First-principles data

When WNbCSn (P-3m1) is calculated with DFT (PBEsol), the cell volume (8 atoms) is 120.2 Å³.
We ran r²SCAN+rVV10 on ZnFeAl2Te6 (P1, No. 1) and found that its volume of the unit cell is 302.6 Å³ and its number of formula units Z is 1.
We ran PET-OMat-S (machine-learned potential) on Co4GeSi3 (P21, No. 4) and found that its unit cell volume (16 atoms) is 180.1 Å³.
When In6P5As (R3) is calculated with vdW-DF-cx, the cell volume (hexagonal axes) is 959.1 Å³ and the number of atoms in the cell is 36.